First-principles data

Q: What does r²SCAN give for Ba2Si (P-62m)?
A: The mean Bader basin volume (Ba) is 32.8 Å³ and the mean Bader basin volume (Si) is 49.1 Å³.

Task: estimate the PBEsol result for Ba2Cu2CoO2S2 (I4/mmm) (at 9 GPa).
Answer: lowest optical phonon at the zone centre (negative if imaginary) 89.41 cm⁻¹

Q: What does r2SCAN+rVV10 with HSE06 band edges give for zircon-type HfSiO4 (110) with a cubic TiRu (100) overlayer (remark: this method failed a lab check: a barrier's change between two metals on one substrate)?
A: The electron barrier is 1.94 eV and the hole barrier is 5.35 eV.

Q: What does r2SCAN with HSE06 band edges give for a F substitutional on S in SrSnS3 (Pnma, No. 62) (site 4c at 0.2 0.25 0.79, in the growth that favours it most)?
A: The formation energy with Fermi level at valence band top (charge +1) is 0.14 eV and the formation energy with Fermi level at valence band top (charge -1) is 2.93 eV.

Task: estimate the r2SCAN+rVV10 result for La4GePS2 (P2/m).
Answer: elastic constant (C11) 125 GPa, elastic constant (C12) 40.2 GPa, elastic constant (C13) 53.2 GPa, elastic constant (C22) 133 GPa, elastic constant (C23) 55.7 GPa and elastic constant (C33) 117 GPa

Q: What does PET-OMat-S (machine-learned potential) give for Sc3MnC3 (Cmcm, No. 63)?
A: The volume is 13.1 Å³/atom.

Task: estimate the r²SCAN result for NaLu(SO4)2 (P21/m).
Answer: electron density of states mass 4.0 m_e, effective density of conduction states at 300 K 2e+20 per cm³, distance to the next conduction band 0.00 eV, hole mass 5.1 m_e, hole density of states mass 12 m_e and effective density of valence states at 300 K 9.8e+20 per cm³

Q: What does HSE06 give for a Sr substitutional on Ag in AgAl3As2Te2 (P-4m2, No. 115)?
A: The transition level above valence band (+1/0) is 1.48 eV and the transition level below conduction band (+1/0) is 0.06 eV.